Simulation summary

| Formula | Symmetry | Theory | Cell volume [Å³] | Number of atoms in the cell |
|---|---|---|---|---|
| AlWReO8 | P3m1, no. 156 | DFT (r2SCAN) | 162.7 | 11 |
| wurtzite MgO | - | SCAN | 46.94 | 4 |